{"formula": "TiMgTm₂O₆", "sg": "P2₁/c, monoclinic", "xc": "the Bethe-Salpeter equation (on r2SCAN's bands)", "binding energy of the lowest singlet exciton by the Bethe-Salpeter equation [eV]": 1.058, "height of the lowest singlet exciton above the lowest triplet [meV]": 185.1, "best-polarised oscillator strength of the first bright exciton [per nm³]": 1.0, "total oscillator strength of the first bright exciton [per nm³]": 0.32, "separation of the lowest singlet from the first that isn't dark [meV]": 0.000, "height of the first bright exciton above the lowest singlet [meV]": 0.000}
{"formula": "AlCa₂O₃Br", "sg": "P4/nmm, tetragonal", "case": "gap: HSE06", "xc": "the Bethe-Salpeter equation (on r2SCAN's bands)", "binding energy of the lowest singlet exciton by the Bethe-Salpeter equation [eV]": 0.602, "height of the first bright exciton above the lowest singlet [meV]": 29, "separation of the lowest singlet from the first that isn't dark [meV]": 29, "total oscillator strength of the first bright exciton [per nm³]": 0.21, "best-polarised oscillator strength of the first bright exciton [per nm³]": 0.3, "height of the lowest singlet exciton above the lowest triplet [meV]": 37.3}
{"formula": "beta-CdP2", "sg": "P43212", "xc": "the Bethe-Salpeter equation (on r2SCAN's bands)", "binding energy of the lowest singlet exciton by the Bethe-Salpeter equation [eV]": 0.080, "separation of the lowest singlet from the first that isn't dark [meV]": 66}
{"formula": "SbAsO₄", "sg": "P2₁/m, monoclinic", "xc": "the Bethe-Salpeter equation (on r2SCAN's bands)", "binding energy of the lowest singlet exciton by the Bethe-Salpeter equation [eV]": 0.682, "height of the first bright exciton above the lowest singlet [meV]": 0.000, "separation of the lowest singlet from the first that isn't dark [meV]": 0.000, "total oscillator strength of the first bright exciton [per nm³]": 4.98, "best-polarised oscillator strength of the first bright exciton [per nm³]": 14.9, "height of the lowest singlet exciton above the lowest triplet [meV]": 460.7}
{"formula": "Ba4SrO5", "sg": "R-3m", "xc": "the Bethe-Salpeter equation (on r2SCAN's bands)", "binding energy of the lowest singlet exciton by the Bethe-Salpeter equation [eV]": 0.445, "height of the first bright exciton above the lowest singlet [meV]": 218, "total oscillator strength of the first bright exciton [per nm³]": 0.55, "best-polarised oscillator strength of the first bright exciton [per nm³]": 0.8, "height of the lowest singlet exciton above the lowest triplet [meV]": 24.9}
{"formula": "Sr₅As₃O₁₂F", "sg": "P6₃/m, hexagonal", "case": "gap: G0W0", "xc": "the Bethe-Salpeter equation (on r2SCAN's bands)", "binding energy of the lowest singlet exciton by the Bethe-Salpeter equation [eV]": 1.114, "height of the first bright exciton above the lowest singlet [meV]": 274, "separation of the lowest singlet from the first that isn't dark [meV]": 169, "total oscillator strength of the first bright exciton [per nm³]": 0.27, "best-polarised oscillator strength of the first bright exciton [per nm³]": 0.4, "height of the lowest singlet exciton above the lowest triplet [meV]": 350.9}